Compound & Space group & Method & Optical reflectivity R at 450 nm [%] & Optical reflectivity R at 550 nm [%] & Optical reflectivity R at 633 nm [%] & Optical reflectivity R at 650 nm [%] \\
\hline
rhombohedral La-Pt-In compound LaPt2In & #166 & r²SCAN & 45 & 48 & 51 & 53 \\